Task: estimate the DFT (LDA) result for antifluorite sodium oxide.
Answer: conventional cell volume (12 atoms) 159.7 Å³

Q: What does Stillinger-Weber (force field) give for Zn2STe in R3m?
A: The unit cell volume (hexagonal axes) is 578.8 Å³ and the number of formula units Z is 6.

Task: estimate the DFT-PBE result for hexagonal Ni7Ga2Ge2 in #187.
Answer: unit cell volume (11 atoms) 137.2 Å³ and volume per atom 12.47 Å³

Task: estimate the DFT-PBEsol result for tetragonal LiZrPdAl in #129.
Answer: volume of the conventional unit cell 127.8 Å³, number of formula units Z 2 and volume per atom 15.98 Å³

Q: What does r²SCAN+rVV10 give for monoclinic Cs3TiTe3 in #12?
A: The cell volume V (28 atoms) is 1248 Å³.

Q: What does PET-OMat-S (machine-learned potential) give for K2AgFeF6 in Fm-3m?
A: The cell volume V (40 atoms) is 661.3 Å³.

Task: estimate the DFT-r2SCAN result for Sr4FeIrO8 in Cmmm.
Answer: cell volume (28 atoms) 385.8 Å³

Q: What does DFT-PBE give for trigonal HgMnSe2 in #156?
A: The unit cell volume is 112.4 Å³ and the number of atoms in the cell is 4.

Q: What does DFT-PBEsol give for HfCuCd in P4/nmm?
A: The unit cell volume is 108.9 Å³, the number of atoms in the cell is 6 and the volume per atom is 18.15 Å³.

Q: What does DFT-PBEsol give for hexagonal MgNb2B6 in #191?
A: The unit cell volume (9 atoms) is 81.47 Å³ and the volume per atom is 9.052 Å³.

Q: What does r²SCAN+rVV10 give for orthorhombic YAgCd2 in #63?
A: The unit cell volume (Z = 4) is 352.8 Å³.

Q: What does DFT-PBEsol give for LaPb2TaO6 in Pmm2?
A: The unit-cell volume is 171.5 Å³, the number of atoms in the cell is 10 and the volume per atom is 17.15 Å³.

Q: What does PET-MAD-S 1.6 (machine-learned potential) give for trigonal GeTaCSn in #156?
A: The cell volume is 235.4 Å³ and the number of formula units Z is 3.

Q: What does DFT-r2SCAN give for Lu5Ni2Bi in I4/mcm?
A: The volume of the conventional unit cell is 741.8 Å³ and the number of formula units Z is 4.

Q: What does r²SCAN+rVV10 give for tetragonal Th3RuTe2 in #123?
A: The volume of the conventional unit cell (Z = 1) is 158.9 Å³ and the volume per atom is 26.49 Å³.

Q: What does DFT-r2SCAN give for monoclinic Mn3As4 in #12?
A: The unit cell volume (Z = 2) is 253.1 Å³.